Simulation summary

crystal	space group	method	result
SrNi2Zn3	P6/mmm	HSE06	volume of the unit cell (Z = 1) 101.5 Å³; volume per atom 16.92 Å³
LaFe2Si	R-3m	r2SCAN+rVV10	cell volume (hexagonal axes, 12 atoms) 223.0 Å³
zinc-blende SnGe	-	PET-OMat-S (machine-learned potential)	unit cell volume 240.0 Å³; number of atoms in the cell 8
CuV2Se4	Fd-3m	r2SCAN+rVV10	cell volume V 1109 Å³; number of formula units Z 8
Ta6FeRu	C2/m	optPBE-vdW	conventional cell volume 535.1 Å³; number of atoms in the cell 32; volume per atom 16.72 Å³
HfWN2	P-3m1	SevenNet-l3i5 (machine-learned potential)	unit cell volume 45.13 Å³; number of formula units Z 1
CuTlSe2	P-4m2	PBEsol	volume of the unit cell (4 atoms) 100.9 Å³
Fe2V3O8	Cmc21	r2SCAN+U+rVV10	volume of the unit cell 550.2 Å³; number of formula units Z 4
beta-tin	I4_1/amd	HSE06	cell volume (4 atoms) 109.4 Å³
BaCaTi2O6	P-6m2	MACE-MPA-0 (machine-learned potential)	volume of the unit cell (10 atoms) 139.7 Å³
AgSbTe	Pnma	r2SCAN+rVV10	cell volume (12 atoms) 392.8 Å³
Ca2ZrF8	I-42m	r2SCAN	unit cell volume (Z = 2) 303.4 Å³
ErMgNi	Cmcm	r2SCAN	unit cell volume 245.4 Å³; number of formula units Z 4; volume per atom 20.45 Å³
Tl2ZnGeS4	I-42m	AM05	volume of the unit cell (Z = 2) 374.9 Å³
La2Ni4ZnGe3	P-4m2	r2SCAN	unit cell volume 170.3 Å³; number of atoms in the cell 10
TlCuMnS2	I-4m2	r2SCAN	unit-cell volume (10 atoms) 205.9 Å³
Pt5Zn	P4/mmm	PET-OMAD-S (machine-learned potential)	cell volume 87.92 Å³; number of formula units Z 1
Cs3LiIrO4	C2/c	r2SCAN	unit cell volume (36 atoms) 739.8 Å³; volume per atom 20.55 Å³
K3AuSn4	Pmmn	r2SCAN	unit cell volume (16 atoms) 583.7 Å³
Ca8Mg3Zn3	Amm2	PBEsol	unit cell volume (28 atoms) 814.3 Å³; volume per atom 29.08 Å³
SrScPO	Pmc2_1	MACE-MPA-0+D3(BJ) (machine-learned potential)	conventional cell volume 182.0 Å³; number of formula units Z 2
Cs2Nb3Sn5Br	R-3m	r2SCAN	unit cell volume (hexagonal axes, Z = 3) 1175 Å³
RbLiBeTe2	I-4m2	r2SCAN+rVV10	volume of the unit cell 269.5 Å³; number of atoms in the cell 10
NiPd6In	P4/mmm	r2SCAN	unit cell volume 120.3 Å³; number of atoms in the cell 8
Mg2Cd2SSe2Te	Amm2	vdW-DF-C09	unit-cell volume 451.5 Å³; number of formula units Z 2
Pt6InAs	P4/mmm	PET-MAD-S 1.6 (machine-learned potential)	conventional cell volume (Z = 1) 126.4 Å³; volume per atom 15.80 Å³
C34H26	P-1	rVV10	volume of the conventional unit cell (60 atoms) 564.3 Å³
SiC (silicon carbide)	R-3m	r2SCAN+rVV10	cell volume (hexagonal axes, 12 atoms) 131.0 Å³
NiCu7	Fm-3m	GFN1-xTB (tight binding)	volume of the conventional unit cell (Z = 4) 436.7 Å³
half-Heusler ScPtSb	-	r2SCAN+rVV10	conventional cell volume (Z = 4) 253.7 Å³
InGaS2Te	Imm2	PET-MAD-S 1.6 (machine-learned potential)	cell volume 575.4 Å³; number of formula units Z 4; volume per atom 28.77 Å³
Tm2Co3PtSi4	P-4m2	PBE	unit cell volume 149.7 Å³; number of atoms in the cell 10; volume per atom 14.97 Å³